| formula | space group | method | conventional cell volume [Å³] | number of formula units Z | volume per atom [Å³] |
|---|---|---|---|---|---|
| cubic Cs₂LiBiCl₆ | Fm3̄m | r2SCAN | 1192 | 4 | 29.81 |